Formula & Space group & Method & Remark & Log moment slope with log volume & Hydrostatic bulk modulus [GPa] \\
\hline
ordered Hf$_{0.8}$Ti$_{0.2}$Zn & #123 & r2SCAN & - & 13.5 & 123 \\
Cs9AlO4 & I4/mcm & r²SCAN+rVV10 & - & -0.19 & 3.8 \\
Ag$_{2}$TaF$_{8}$ & #12 & r²SCAN+rVV10 & - & 0.15 & 41.4 \\
LaCo$_{6}$Zn$_{6}$ & #71 & r2SCAN & - & 0.76 & 117 \\
YCo$_{5}$P$_{3}$ & #62 & r2SCAN & - & 2.47 & 197 \\
Sm4Fe3B6 & C2/m & r2SCAN & 4f moments left out & 1.34 & 91.6 \\
BaCu$_{2}$GaS$_{4}$ & #121 & r2SCAN & - & 1.39 & 60.3 \\
SrY(BO$_{3}$)$_{2}$ & #148 & r2SCAN & - & 0.11 & 86.2 \\
Ti$_{2}$FeCoSb$_{2}$ & #160 & r2SCAN & - & 3.87 & 128 \\
Zr3Mn2Pt & P4/mmm & r2SCAN & - & 1.19 & 89.6 \\
Er$_{2}$Cr$_{2}$C$_{3}$ & #12 & r2SCAN & 4f moments left out & 4.70 & 162 \\
Cr$_{2}$As & #129 & r2SCAN & - & 0.81 & 82.3 \\